Simulation summary

orthorhombic BiSbS3 (Pnma) by r²SCAN with spin–orbit coupling (remark: The undoped crystal's own electrons and holes change the coefficient by 10 μV/K or more up to 10¹⁸ per cm³ at 900 K, and the second set's often at heavier doping and lower temperature too. Those values hang on the gap, and on giving electrons and holes the same relaxation time. r2SCAN usually makes a gap too narrow. HSE06 gives these bands a gap of 1.39 eV) => ratio of a-axis electrical conductivity to relaxation time at 600 K without doping 0.00034 ×10¹⁸ per Ω m s, ratio of a-axis electrical conductivity to relaxation time at 900 K without doping 0.017 ×10¹⁸ per Ω m s, ratio of b-axis electrical conductivity to relaxation time at 600 K without doping 0.00054 ×10¹⁸ per Ω m s, ratio of b-axis electrical conductivity to relaxation time at 900 K without doping 0.028 ×10¹⁸ per Ω m s, c-axis electrical conductivity per relaxation time σ/τ of the undoped material at 600 K 0.00015 ×10¹⁸ per Ω m s, c-axis electrical conductivity per relaxation time σ/τ of the undoped material at 900 K 0.0070 ×10¹⁸ per Ω m s
1T-TiS2 (P-3m1) by r²SCAN with spin–orbit coupling (remark: The undoped crystal's own electrons and holes change the coefficient by 10 μV/K or more up to 10¹⁹ per cm³ at 300 K, up to 10²⁰ at 600 K and up to 10²⁰ at 900 K, and the second set's often at heavier doping and lower temperature too. Those values hang on the gap, and on giving electrons and holes the same relaxation time. r2SCAN usually makes a gap too narrow. HSE06 gives these bands a gap of 0.57 eV) => relaxation-time-normalized electrical conductivity of the undoped crystal at 300 K 0.44 ×10¹⁸ per Ω m s, relaxation-time-normalized electrical conductivity of the undoped crystal at 600 K 3.6 ×10¹⁸ per Ω m s, relaxation-time-normalized electrical conductivity of the undoped crystal at 900 K 10 ×10¹⁸ per Ω m s
tetragonal Al2CTe (I-42d) by HSE06 with spin–orbit coupling => ratio of a-axis electrical conductivity to relaxation time at 900 K without doping 0.0032 ×10¹⁸ per Ω m s, c-axis electrical conductivity per relaxation time σ/τ of the undoped material at 900 K 0.0020 ×10¹⁸ per Ω m s
Ba3Te2S (P-3m1) by r²SCAN with spin–orbit coupling => ratio of a-axis electrical conductivity to relaxation time at 900 K without doping 0.00024 ×10¹⁸ per Ω m s, c-axis electrical conductivity per relaxation time σ/τ of the undoped material at 900 K 0.00018 ×10¹⁸ per Ω m s